Computed values

Q: What does r²SCAN with the coupling to phonons give for LaSc₂O₄ (Cmcm)?
A: The electronic heat capacity coefficient calculated with r2SCAN, after any correction for spin-orbit interaction is 3.70 mJ/(mol K²).

Task: estimate the r²SCAN with the coupling to phonons result for Li₂MgB₂ (R-3m) (spin-orbit: if heavy).
Answer: electronic heat capacity coefficient calculated with r2SCAN, after any correction for spin-orbit interaction 3.43 mJ/(mol K²)

Q: What does r²SCAN with the coupling to phonons give for Zr₂O (P-3m1)?
A: The electronic heat capacity coefficient calculated with r2SCAN, after any correction for spin-orbit interaction is 2.64 mJ/(mol K²).

Task: estimate the Eliashberg theory (on r²SCAN's linear response, with PBEsol's spin-orbit correction) result for TaNb₂Sn (Cmcm).
Answer: electronic heat capacity coefficient calculated with r2SCAN, after any correction for spin-orbit interaction 12.12 mJ/(mol K²), anisotropic Eliashberg Tc (r2SCAN, with any spin-orbit correction) 4.2 K, λ 0.68, superconducting Tc within the isotropic approximation to Eliashberg theory 3.5 K, relative spread of the superconducting gap over the Fermi surface (r2SCAN, with any SOC correction) 64 % and intrinsic London penetration depth from r²SCAN, with any correction for spin-orbit coupling 88 nm
In experiments on TaNb2Sn (Pm-3n), the superconducting temperature is 16.4 K.

Task: estimate the Eliashberg theory (on r²SCAN's linear response, with PBEsol's spin-orbit correction) result for Cu₂GeTe₂S (Imm2).
Answer: electronic heat capacity coefficient calculated with r2SCAN, after any correction for spin-orbit interaction 3.33 mJ/(mol K²), anisotropic Eliashberg Tc (r2SCAN, with any spin-orbit correction) 0.4 K, λ 0.26, superconducting Tc within the isotropic approximation to Eliashberg theory 0.0 K, electron–phonon coupling constant times mean square phonon energy (r2SCAN, including any spin–orbit correction) 68 meV² and logarithmic average phonon frequency ω_log in r2SCAN, including any spin-orbit correction 10.4 meV

Q: What does r²SCAN with the coupling to phonons give for BaGeSi (I4₁md) (spin-orbit: if heavy)?
A: The electronic heat capacity coefficient calculated with r2SCAN, after any correction for spin-orbit interaction is 3.88 mJ/(mol K²).

Q: What does r²SCAN with the coupling to phonons give for Sc₂InS (P6₃/mmc) (spin-orbit: if heavy)?
A: The electronic heat capacity coefficient calculated with r2SCAN, after any correction for spin-orbit interaction is 6.61 mJ/(mol K²).

Q: What does r²SCAN with the coupling to phonons give for Li3Pd2CuH9 (P-3m1) (spin-orbit: if heavy)?
A: The electronic heat capacity coefficient calculated with r2SCAN, after any correction for spin-orbit interaction is 6.15 mJ/(mol K²).

Q: What does Eliashberg theory (on r²SCAN's linear response, with PBEsol's spin-orbit correction) give for Hf5Sn3 (P63/mcm)?
A: The electronic heat capacity coefficient calculated with r2SCAN, after any correction for spin-orbit interaction is 10.41 mJ/(mol K²), the anisotropic Eliashberg Tc (r2SCAN, with any spin-orbit correction) is 0.0 K, the λ is 0.31, the Tc from the isotropic Eliashberg equations using r2SCAN with any SOC correction applied is 0.0 K, the electron–phonon coupling constant times mean square phonon energy (r2SCAN, including any spin–orbit correction) is 47 meV² and the ω_log is 10.1 meV.